glassy Si–Ca–O–N (31.2 at.% Si, 6 at.% Ca, 51.5 at.% O and 11.3 at.% N) was studied in r²SCAN+rVV10 (remark: a learned potential made the glass), where its vibrational entropy at 300 K equals 1.70 k_B per atom and its zero-point energy equals 100 meV/atom.